Task: estimate the r²SCAN+rVV10 result for Li6Si2Zn5 (R3m).
Answer: theoretical density 4.03 g/cm³, cohesive energy (E_coh) 2.38 eV per atom and density of states at the Fermi energy 0.13 per eV per atom

Q: What does r2SCAN give for CoGeO3 (cobalt metagermanate) (R-3)?
A: The theoretical density is 6.07 g/cm³, the ΔE vs. competing phases is 20 meV per atom and the cohesive energy (E_coh) is 4.97 eV per atom.

When Li2MoO4 (R-3) is measured, the density is 3.03 g/cm³ (single crystal).
Q: What does r2SCAN give for Li2MoO4 (dilithium molybdate) (Pmn21) (no spin)?
A: The theoretical density is 3.09 g/cm³ and the cohesive energy (E_coh) is 5.16 eV per atom.

Experimentally, Nb (Im-3m) has a density of 8.57 g/cm³ (at STP) and a cohesive energy of 7.57 eV per atom.
Q: What does PBE give for Nb (P6/mmm)?
A: The theoretical density is 8.23 g/cm³, the cohesive energy (E_coh) is 6.81 eV per atom and the density of states at the Fermi energy is 1.23 per eV per atom.

Q: What does r2SCAN give for O6PmSbTi (P312)?
A: The theoretical density is 5.78 g/cm³ and the ΔE vs. competing phases is 9 meV per atom.

Q: What does PBE give for MgO2Sr (P63/mmc)?
A: The theoretical density is 4.53 g/cm³, the ΔE vs. competing phases is 203 meV per atom and the cohesive energy (E_coh) is 4.84 eV per atom.

Q: What does r²SCAN+U+rVV10 give for Ca5H8Mn2O12 (P-1)?
A: The theoretical density is 2.88 g/cm³ and the ΔE vs. competing phases is 42 meV per atom.

Experiment gives AgBr (Fm-3m) a density of 6.47 g/cm³ (face centered cubic).
Q: What does vdW-DF-cx give for rock-salt AgBr (Fm-3m)?
A: The theoretical density is 6.71 g/cm³ and the ΔE vs. competing phases is -22 meV per atom.

Q: What does r2SCAN give for AuFr3Sn4 (Imm2)?
A: The theoretical density is 5.96 g/cm³ and the ΔE vs. competing phases is 27 meV per atom.

Q: What does r2SCAN give for Cd2O3Rb2 (P21/c)?
A: The theoretical density is 5.42 g/cm³, the ΔE vs. competing phases is -7 meV per atom and the cohesive energy (E_coh) is 2.99 eV per atom.

Task: estimate the r²SCAN+rVV10 result for NaSnAs (P63mc).
Answer: theoretical density 4.33 g/cm³, ΔE vs. competing phases 40 meV per atom and cohesive energy (E_coh) 2.93 eV per atom

Task: estimate the rev-vdW-DF2 result for SnIBr (tin(II) bromide iodide) (Pnma).
Answer: theoretical density 5.31 g/cm³ and ΔE vs. competing phases -4 meV per atom

Task: estimate the r2SCAN result for Pt2Be (I4/mmm).
Answer: theoretical density 17.44 g/cm³, cohesive energy (E_coh) 5.64 eV per atom and density of states at the Fermi energy 0.33 per eV per atom

Q: What does r2SCAN give for Cs2Li2O4Pb (P-1)?
A: The theoretical density is 5.15 g/cm³, the ΔE vs. competing phases is 56 meV per atom and the cohesive energy (E_coh) is 3.57 eV per atom.

Experiment gives LaMg2 (Fd-3m) a density of 3.677 g/cm³.
Q: What does r2SCAN give for cubic Laves phase LaMg2?
A: The theoretical density is 3.66 g/cm³, the ΔE vs. competing phases is -7 meV per atom and the density of states at the Fermi energy is 0.75 per eV per atom.

Task: estimate the r2SCAN result for Li5ON (P-6m2).
Answer: theoretical density 1.35 g/cm³, ΔE vs. competing phases 144 meV per atom and cohesive energy (E_coh) 3.18 eV per atom

Task: estimate the PBE result for Na3AlH4I2 (Cmc21).
Answer: theoretical density 1.84 g/cm³, ΔE vs. competing phases 39 meV per atom and cohesive energy (E_coh) 2.39 eV per atom

Q: What does r²SCAN+U give for Cs2MnBr4F2 (C2/m)?
A: The theoretical density is 3.90 g/cm³ and the ΔE vs. competing phases is 72 meV per atom.

Measurements on KNH2 (P21/m) find a density of 1.64 g/cm³ (298 K).
Q: What does r2SCAN give for KNH2 (P21/m)?
A: The theoretical density is 1.75 g/cm³, the ΔE vs. competing phases is -101 meV per atom and the cohesive energy (E_coh) is 3.00 eV per atom.

Q: What does r2SCAN give for C6ClFPb (P1)?
A: The theoretical density is 4.20 g/cm³, the ΔE vs. competing phases is 55 meV per atom and the cohesive energy (E_coh) is 6.25 eV per atom.

Task: estimate the r²SCAN+rVV10 result for ordered Sn0.2Ge0.8Te (P21/m).
Answer: theoretical density 6.17 g/cm³ and cohesive energy (E_coh) 3.29 eV per atom

Q: What does PBE give for B2Os3Y (P6/mmm)?
A: The theoretical density is 13.97 g/cm³, the cohesive energy (E_coh) is 7.31 eV per atom and the density of states at the Fermi energy is 0.48 per eV per atom.

Q: What does r2SCAN give for H2NdPt2 (P6/mmm)?
A: The theoretical density is 12.95 g/cm³, the ΔE vs. competing phases is 53 meV per atom and the density of states at the Fermi energy is 0.48 per eV per atom.

Experimentally, AuF3 (P6122) has a density of 6.75 g/cm³ (293 K).
Q: What does r²SCAN+rVV10 give for AuF3 (gold trifluoride) (P212121)?
A: The theoretical density is 7.35 g/cm³, the ΔE vs. competing phases is 8 meV per atom and the cohesive energy (E_coh) is 2.76 eV per atom.